| Crystal | Space group | System | Functional | Formation energy E_f [eV] |
|---|---|---|---|---|
| intermetallic Zr₆MnIn₂ | P-62m, No. 189 | neutral Mn on the In site, 27-atom supercell, elemental reference states | r2SCAN+rVV10 | 2.2 |